Calculated properties

CsRb2TaPo4 in I-42m by r2SCAN+D3(BJ) -> unit cell volume (16 atoms) 736.2 Å³
Ag2Eu3 in P4/mbm by DFT (r2SCAN) -> unit cell volume (Z = 2) 307.1 Å³
Hf2NbSi4Ta in Pmmm by DFT (PBEsol) -> unit-cell volume 129.1 Å³, number of formula units Z 1
Ba2BiIn6Sb in Amm2 by PET-OMat-S (machine-learned potential) -> cell volume V 683.3 Å³, number of formula units Z 2